DFT results

tetragonal Sr2NiCu3Sb4 (space group P-4m2) by DFT (r2SCAN) => L* 69, CIELAB a* -3, yellowness (b*) -6, chroma C* 7
orthorhombic La2YGa4 (space group Immm) by DFT (r2SCAN) => L* 76, CIELAB a* -2, yellowness (b*) 2, chroma C* 3